Calculated properties

r2SCAN+rVV10 run on NbMo2O6 (P42/mnm) finished: unit cell volume = 205.7 Å³, number of formula units Z = 2
PBE0 run on Zn3In2S6 (P3m1) finished: unit cell volume (11 atoms) = 238.9 Å³
PBEsol run on TiPt2CuAl2 (P2/m) finished: unit cell volume = 177.6 Å³, number of atoms in the cell = 12
r2SCAN+U+rVV10 run on MgCr(CO3)2 (P21/c) finished: conventional cell volume (Z = 2) = 191.6 Å³
LDA run on Cs3Bi2I6Cl3 (P-3m1) finished: volume of the conventional unit cell = 541.2 Å³, number of atoms in the cell = 14, volume per atom = 38.66 Å³
SevenNet-l3i5 (machine-learned potential) run on ScLa2 (C2/c) finished: unit cell volume (12 atoms) = 394.2 Å³, volume per atom = 32.85 Å³
r2SCAN run on RuOs3Si4 (R3) finished: cell volume (hexagonal axes, Z = 3) = 320.9 Å³
rev-vdW-DF2 run on ZrTa2SnS8 (P2) finished: conventional cell volume = 261.8 Å³, number of formula units Z = 1, volume per atom = 21.82 Å³
HSE06 run on TiZr5C3 (R3) finished: volume of the unit cell (hexagonal axes) = 449.0 Å³, number of formula units Z = 3, volume per atom = 16.63 Å³
rSCAN run on PdNiIn2 (P3m1) finished: volume of the unit cell = 73.24 Å³, number of formula units Z = 1
TM run on CsYO2 (P63/mmc) finished: unit cell volume = 146.7 Å³, number of atoms in the cell = 8
HSE06 run on La2YCd (P4/mmm) finished: volume of the unit cell (Z = 1) = 128.7 Å³
PBEsol+D3(BJ) run on Al4PAs3 (P-4m2) finished: unit-cell volume = 174.0 Å³, number of formula units Z = 1
r2SCAN run on Pd4As3Te2 (R3m) finished: volume of the conventional unit cell (hexagonal axes, 27 atoms) = 554.3 Å³, volume per atom = 20.53 Å³
PBEsol run on La3Au3As4 (I-43d) finished: cell volume = 916.1 Å³, number of atoms in the cell = 40
HSE06+D3(BJ) run on SiAs (silicon arsenide) (R-3m) finished: conventional cell volume (hexagonal axes) = 256.6 Å³, number of formula units Z = 6, volume per atom = 21.39 Å³
PET-OMat-S (machine-learned potential) run on Pd2Ag3 (P4/mmm) finished: cell volume (Z = 2) = 168.2 Å³
SevenNet-l3i5 (machine-learned potential) run on AgSbF6 (silver hexafluoroantimonate) (R-3) finished: unit cell volume (hexagonal axes, Z = 3) = 436.0 Å³
GFN1-xTB (tight binding) run on W2Mo2S7Se (Pm) finished: cell volume = 210.3 Å³, number of formula units Z = 1, volume per atom = 17.53 Å³
r2SCAN run on La5Co2In (Immm) finished: unit cell volume = 452.8 Å³, number of atoms in the cell = 16, volume per atom = 28.30 Å³
PET-OMat-S (machine-learned potential) run on Cu3Se2 (P4mm) finished: volume of the conventional unit cell (Z = 1) = 85.07 Å³, volume per atom = 17.01 Å³
PBEsol run on Pt (platinum) finished: unit cell volume (4 atoms) = 60.07 Å³
GFN1-xTB (tight binding) run on hexagonal diamond silicon (P63/mmc) finished: cell volume (4 atoms) = 88.11 Å³
PBE run on Ta5As4 (I4/m) finished: unit-cell volume (Z = 2) = 337.4 Å³, volume per atom = 18.75 Å³
PBEsol run on Mg2Cd3Se2Te3 (I-4m2) finished: unit cell volume = 626.1 Å³, number of formula units Z = 2
r2SCAN run on YScRh (Pnma) finished: conventional cell volume = 265.6 Å³, number of atoms in the cell = 12
r2SCAN run on MgP2 (I4122) finished: unit cell volume = 257.5 Å³, number of formula units Z = 4
LDA run on CsLiBr2 (P4/mmm) finished: conventional cell volume = 143.1 Å³, number of formula units Z = 1, volume per atom = 35.78 Å³
PET-OMAD-S (machine-learned potential) run on Cu2Au3Sn (C2/m) finished: volume of the conventional unit cell = 194.6 Å³, number of formula units Z = 2
HSEsol run on K5NaS3 (Imm2) finished: cell volume V = 561.4 Å³, number of atoms in the cell = 18
r2SCAN run on ScBN2 (R3m) finished: conventional cell volume (hexagonal axes, Z = 3) = 120.0 Å³
HSE06 run on Cs5ClI4 (Immm) finished: conventional cell volume = 1128 Å³, number of atoms in the cell = 20